Task: estimate the r2SCAN with HSE06 band edges result for Li at the Sr position (Li_Sr) in Sr2Bi2O7 [Imma, no. 74] (on the 4a site, fractional coordinates 0, 0, 0).
Answer: ZPL energy for electron capture by the 0 charge state 0.96 eV, dFC (electron capture, initial charge state 0) 0.71 eV, average phonon energy ⟨ħω⟩ for electron trapping at a defect of charge 0 47 meV, lower-bound estimate of the Huang–Rhys parameter S for electron trapping in charge state 0 15.3 and classical barrier height Eb for radiationless electron capture at defect charge 0 0.02 eV

Q: What does r2SCAN+rVV10 with HSE06 band edges give for Ho at the Hf position (Ho_Hf) in HfI4 [C2/c, no. 15] (remark: further charges may be stable)?
A: The ZPL energy for electron capture by the 0 charge state is 1.74 eV, the dFC (electron capture, initial charge state 0) is 0.83 eV, the average phonon energy ⟨ħω⟩ for electron trapping at a defect of charge 0 is 11 meV, the lower-bound estimate of the Huang–Rhys parameter S for electron trapping in charge state 0 is 77.9, the classical barrier height Eb for radiationless electron capture at defect charge 0 is 0.25 eV and the Eem (radiative e⁻ capture, initial charge 0) is 0.91 eV.

Q: What does r2SCAN with HSE06 band edges give for an As-site vacancy (V_As) in ZnAs [Pbca, no. 61]?
A: The ZPL energy for electron capture by the -2 charge state is 0.45 eV, the dFC (electron capture, initial charge state -2) is 0.16 eV, the average phonon energy ⟨ħω⟩ for electron trapping at a defect of charge -2 is 19 meV, the lower-bound estimate of the Huang–Rhys parameter S for electron trapping in charge state -2 is 8.8, the classical barrier height Eb for radiationless electron capture at defect charge -2 is 0.13 eV and the Eem (radiative e⁻ capture, initial charge -2) is 0.29 eV.

Q: What does r2SCAN+rVV10 with HSE06 band edges give for O vacancy in BiCuO2 [P21/m] (site 2e at 0.8 0.25 0.92) (remark: further charges may be stable)?
A: The ZPL energy for electron capture by the +2 charge state is 0.97 eV, the dFC (electron capture, initial charge state +2) is 0.95 eV, the average phonon energy ⟨ħω⟩ for electron trapping at a defect of charge +2 is 22 meV, the lower-bound estimate of the Huang–Rhys parameter S for electron trapping in charge state +2 is 44.2 and the classical barrier height Eb for radiationless electron capture at defect charge +2 is 0.00 eV.

Task: estimate the r2SCAN with HSE06 band edges result for a Bi-site vacancy (V_Bi) in Ag3BiCd2O6 [C2/m, no. 12].
Answer: zero-phonon line (ZPL) for hole capture at q = 0 0.49 eV, dFC (hole capture, initial charge state 0) 0.18 eV, peak photon energy emitted if hole capture by the 0 charge state is radiative 0.32 eV and full width at half maximum of the emission band at room temperature for hole capture at charge 0 0.22 eV

Q: What does r2SCAN with HSE06 band edges give for a S-site vacancy (V_S) in HfOS [P213, no. 198] (remark: further charges may be stable)?
A: The zero-phonon line (ZPL) for hole capture at q = +1 is 2.27 eV, the dFC (hole capture, initial charge state +1) is 0.83 eV, the average phonon energy for hole capture in charge state +1 is 39 meV, the lower bound on the Huang–Rhys factor S for hole capture in charge state +1 is 21.0, the classical hole capture barrier (q = +1) is 0.63 eV and the peak photon energy emitted if hole capture by the +1 charge state is radiative is 1.44 eV.

Q: What does r2SCAN with HSE06 band edges give for a H interstitial defect (H_i) in Al2(CN2)3 [R-3c, no. 167]?
A: The zero-phonon line (ZPL) for hole capture at q = -1 is 2.13 eV, the dFC (hole capture, initial charge state -1) is 1.12 eV, the peak photon energy emitted if hole capture by the -1 charge state is radiative is 1.01 eV and the full width at half maximum of the emission band at room temperature for hole capture at charge -1 is 0.67 eV.

Task: estimate the HSE06 result for a Ti-on-La antisite (Ti_La) in monoclinic La2Ti2O7 (on the 2a site, fractional coordinates 0.35, 0.54, 0.89) (remark: further charges may be stable).
Answer: zero-phonon line (ZPL) for hole capture at q = 0 3.39 eV, dFC (hole capture, initial charge state 0) 1.43 eV, average phonon energy for hole capture in charge state 0 68 meV, lower bound on the Huang–Rhys factor S for hole capture in charge state 0 20.9, classical hole capture barrier (q = 0) 0.68 eV and peak photon energy emitted if hole capture by the 0 charge state is radiative 1.96 eV

Task: estimate the r2SCAN with HSE06 band edges result for Mg at the Al position (Mg_Al) in Zn2AlO2N [Cmc21, no. 36] (remark: further charges may be stable).
Answer: ZPL energy for electron capture by the 0 charge state 1.87 eV, dFC (electron capture, initial charge state 0) 0.62 eV, average phonon energy ⟨ħω⟩ for electron trapping at a defect of charge 0 67 meV, lower-bound estimate of the Huang–Rhys parameter S for electron trapping in charge state 0 9.3, classical barrier height Eb for radiationless electron capture at defect charge 0 0.63 eV and Eem (radiative e⁻ capture, initial charge 0) 1.25 eV

Task: estimate the r2SCAN with HSE06 band edges result for Cl at the O position (Cl_O) in La3SbO3 [C2/m, no. 12] (crystallographic site 4i, (x, y, z) = (0.06, 0, 0.2)).
Answer: ZPL energy for electron capture by the +1 charge state 0.86 eV, dFC (electron capture, initial charge state +1) 0.56 eV, average phonon energy ⟨ħω⟩ for electron trapping at a defect of charge +1 20 meV, lower-bound estimate of the Huang–Rhys parameter S for electron trapping in charge state +1 27.8 and classical barrier height Eb for radiationless electron capture at defect charge +1 0.04 eV

Task: estimate the r2SCAN with HSE06 band edges result for N on O's site in Rb2Li2SiO4 [P-1] (site 2i at 0.14 0.36 0.61).
Answer: zero-phonon line (ZPL) for hole capture at q = -1 2.91 eV, dFC (hole capture, initial charge state -1) 1.15 eV, average phonon energy for hole capture in charge state -1 74 meV, lower bound on the Huang–Rhys factor S for hole capture in charge state -1 15.5, classical hole capture barrier (q = -1) 0.68 eV and peak photon energy emitted if hole capture by the -1 charge state is radiative 1.76 eV

Task: estimate the r2SCAN with HSE06 band edges result for a Se self-interstitial (Se_i) in Hf2N2Se [P63/mmc, no. 194] (remark: further charges may be stable).
Answer: ZPL energy for electron capture by the +2 charge state 0.75 eV and dFC (electron capture, initial charge state +2) 0.90 eV

Task: estimate the r2SCAN with HSE06 band edges result for interstitial O in K3VO3S [P21/m].
Answer: zero-phonon line (ZPL) for hole capture at q = -1 3.06 eV and dFC (hole capture, initial charge state -1) 2.45 eV

Task: estimate the r2SCAN with HSE06 band edges result for a H interstitial defect (H_i) in Ba2CaWO6 [I4/m, no. 87] (remark: further charges may be stable).
Answer: zero-phonon line (ZPL) for hole capture at q = 0 3.72 eV, dFC (hole capture, initial charge state 0) 0.91 eV, average phonon energy for hole capture in charge state 0 82 meV, lower bound on the Huang–Rhys factor S for hole capture in charge state 0 11.1, classical hole capture barrier (q = 0) 2.19 eV and peak photon energy emitted if hole capture by the 0 charge state is radiative 2.82 eV

Task: estimate the r2SCAN with HSE06 band edges result for C at the O position (C_O) in AuSbO3 [C2/m, no. 12] (8j, frac. coords. 0.13 0.19 0.33) (remark: further charges may be stable; The perfect crystal gains by a distortion that a defect or a carrier set off in another calculation, so it is probably unstable at 0 K, and these numbers are for the undistorted form).
Answer: ZPL energy for electron capture by the 0 charge state 0.36 eV, dFC (electron capture, initial charge state 0) 0.26 eV, average phonon energy ⟨ħω⟩ for electron trapping at a defect of charge 0 47 meV and classical barrier height Eb for radiationless electron capture at defect charge 0 0.01 eV

Task: estimate the r2SCAN+rVV10 with HSE06 band edges result for Cl at the O position (Cl_O) in V2O5 [Cmcm, no. 63] (Wyckoff position 8f (0, 0.04, 0.12)).
Answer: zero-phonon line (ZPL) for hole capture at q = 0 2.70 eV, dFC (hole capture, initial charge state 0) 0.39 eV, average phonon energy for hole capture in charge state 0 83 meV, lower bound on the Huang–Rhys factor S for hole capture in charge state 0 4.7, classical hole capture barrier (q = 0) 3.39 eV and peak photon energy emitted if hole capture by the 0 charge state is radiative 2.31 eV

Q: What does HSE06 give for F at the O position (F_O) in corundum-type Mg4Ta2O9 (Wyck. 6f, x/a = 0.29, y/b = 0, z/c = 0.25)?
A: The zero-phonon line (ZPL) for hole capture at q = 0 is 5.35 eV, the dFC (hole capture, initial charge state 0) is 1.41 eV, the average phonon energy for hole capture in charge state 0 is 70 meV, the lower bound on the Huang–Rhys factor S for hole capture in charge state 0 is 20.1, the classical hole capture barrier (q = 0) is 2.75 eV and the peak photon energy emitted if hole capture by the 0 charge state is radiative is 3.94 eV.

Task: estimate the r2SCAN with HSE06 band edges result for Cu at the Zn position (Cu_Zn) in 2H-ZnSe (remark: further charges may be stable).
Answer: ZPL energy for electron capture by the 0 charge state 1.35 eV, dFC (electron capture, initial charge state 0) 0.20 eV, average phonon energy ⟨ħω⟩ for electron trapping at a defect of charge 0 21 meV, lower-bound estimate of the Huang–Rhys parameter S for electron trapping in charge state 0 9.1, classical barrier height Eb for radiationless electron capture at defect charge 0 1.72 eV and Eem (radiative e⁻ capture, initial charge 0) 1.16 eV

Q: What does r2SCAN with HSE06 band edges give for N at the O position (N_O) in Dy2O3 [Ia-3, no. 206]?
A: The ZPL energy for electron capture by the 0 charge state is 3.08 eV, the dFC (electron capture, initial charge state 0) is 1.08 eV, the average phonon energy ⟨ħω⟩ for electron trapping at a defect of charge 0 is 47 meV, the lower-bound estimate of the Huang–Rhys parameter S for electron trapping in charge state 0 is 23.1, the classical barrier height Eb for radiationless electron capture at defect charge 0 is 0.92 eV and the Eem (radiative e⁻ capture, initial charge 0) is 2.00 eV.

Q: What does r2SCAN with HSE06 band edges give for an O-site vacancy (V_O) in antipolar orthorhombic ZrO2 (Wyckoff 8c, x = 0.13, y = 0.71, z = 0.37) (remark: further charges may be stable)?
A: The zero-phonon line (ZPL) for hole capture at q = +1 is 3.65 eV, the dFC (hole capture, initial charge state +1) is 1.06 eV, the average phonon energy for hole capture in charge state +1 is 51 meV, the lower bound on the Huang–Rhys factor S for hole capture in charge state +1 is 20.6, the classical hole capture barrier (q = +1) is 1.58 eV and the peak photon energy emitted if hole capture by the +1 charge state is radiative is 2.59 eV.

Task: estimate the r2SCAN+rVV10 with HSE06 band edges result for an In-site vacancy (V_In) in InSb2S4Cl [C2/m, no. 12] (remark: further charges may be stable).
Answer: ZPL energy for electron capture by the +2 charge state 1.49 eV, dFC (electron capture, initial charge state +2) 0.72 eV, average phonon energy ⟨ħω⟩ for electron trapping at a defect of charge +2 25 meV, lower-bound estimate of the Huang–Rhys parameter S for electron trapping in charge state +2 29.2, classical barrier height Eb for radiationless electron capture at defect charge +2 0.21 eV and Eem (radiative e⁻ capture, initial charge +2) 0.77 eV

Task: estimate the r2SCAN with HSE06 band edges result for Mn on Ga's site in AgGa3As2Se2 [P-4m2] (site 2f at 0.5 0.5 0.26).
Answer: ZPL energy for electron capture by the 0 charge state 0.65 eV, dFC (electron capture, initial charge state 0) 0.11 eV, Eem (radiative e⁻ capture, initial charge 0) 0.54 eV and full width at half maximum of the emission band at room temperature for electron capture at charge 0 0.18 eV

Task: estimate the r2SCAN with HSE06 band edges result for B vacancy in NdB3O6 [C2/c] (site 4e at 0 0.78 0.25).
Answer: ZPL energy for electron capture by the -2 charge state 4.14 eV, dFC (electron capture, initial charge state -2) 1.24 eV, average phonon energy ⟨ħω⟩ for electron trapping at a defect of charge -2 110 meV, classical barrier height Eb for radiationless electron capture at defect charge -2 1.70 eV, Eem (radiative e⁻ capture, initial charge -2) 2.90 eV and full width at half maximum of the emission band at room temperature for electron capture at charge -2 0.88 eV

Q: What does r2SCAN with HSE06 band edges give for Mg at the Al position (Mg_Al) in Ba6Sc2Al4O15 [P2/c, no. 13] (4g site at (0.25, 0.25, 0.05)) (remark: further charges may be stable)?
A: The ZPL energy for electron capture by the 0 charge state is 4.21 eV, the dFC (electron capture, initial charge state 0) is 1.20 eV, the average phonon energy ⟨ħω⟩ for electron trapping at a defect of charge 0 is 52 meV, the lower-bound estimate of the Huang–Rhys parameter S for electron trapping in charge state 0 is 22.9, the classical barrier height Eb for radiationless electron capture at defect charge 0 is 1.89 eV and the Eem (radiative e⁻ capture, initial charge 0) is 3.01 eV.